Simulation summary

Q: What does DFT-r2SCAN give for a random substitutional alloy of In0.5Dy0.5TaO4 in P2/c, No. 13?
A: The mixing enthalpy is 16.5 meV/atom, the symmetric Margules parameter W is 0.395 eV per shared site, the crystallographic density Dx is 8.60 g cm⁻³ and the volume in excess of the Vegard's law prediction is 1.5 %.

Q: What does DFT-r2SCAN give for SrY2F8 in C2/m?
A: The volume is 13 Å³/atom.

Q: What does PBEsol+DMFT give for a (001)-oriented intermetallic RhGa4 surface in P-421c, No. 114 (9.7 Å thick film)?
A: The largest persistent d-electron local moment in the paramagnet is 0.018 μ_B, the instantaneous d-shell moment (maximum over sites) is 1.175 μ_B and the effective mass enhancement is 1.021.

Task: estimate the DFT-HSE06 result for V4O5F7 in P1, No. 1.
Answer: calculated VBM–CBM gap 2.8 eV

Q: What does DFT-r2SCAN give for a neutral oxygen vacancy defect (VO) in titanium tin oxide TiSn2O4 in P42/mbc, No. 135 (Wyckoff position 8g (0.34, 0.84, 0.25), O-rich limit)?
A: The formation energy without structural relaxation is 4.83 eV and the change in total magnetic moment is 0.0 μ_B.

Task: estimate the r²SCAN+rVV10 shifted to the HSE06 gap result for C11H12OS2 in P-1.
Answer: refractive index n (λ → ∞) 1.84, electronic dielectric constant 3.37, n(589 nm) 1.88, long-wavelength refractive-index anisotropy 0.270, birefringence at 589 nm 0.305 and V-number 22

Task: estimate the r²SCAN+rVV10 result for the mercury arsenide HgAs2 in P21/c, No. 14.
Answer: energy above the ground-state hull 62 meV/atom, cohesive energy 2.23 eV per atom, crystallographic density Dx 7.34 g cm⁻³ and SOC-corrected formation energy 0.047 eV per atom

Q: What does DFT-r2SCAN give for tetraberyllium boride in P4/nmm, No. 129?
A: The electronic DOS in a window of about ±0.4 eV centered on the Fermi energy is 0.079 states/eV per atom.

Task: estimate the DFT-r2SCAN result for intermetallic Nb3Ag in Cmmm, No. 65 (remark: metallic, and in good metals electrons carry most of the heat).
Answer: B/G 3.06, longitudinal wave velocity 4.97 km s⁻¹, transverse acoustic velocity 2.37 km s⁻¹, average sound speed v_avg 2.67 km s⁻¹, Debye temperature TD 305 K and lower limit of lattice thermal conductivity 0.79 W m-1 K-1

Q: What does r²SCAN+rVV10 give for C4H12O3Si in P21/c, No. 14?
A: The energy separation ΔE to the next valence band is 0.00 eV.

Q: What does r²SCAN+U give for the nickel manganese vanadium oxide Ni3Mn3V4O16 in R32, No. 155?
A: The calculated minimum direct band gap is 2.11 eV.

Q: What does DFT-PBEsol give for the silver lithium aluminum selenide AgLiAl2Se4 in I-4, No. 82?
A: The volume is 23 Å³/atom.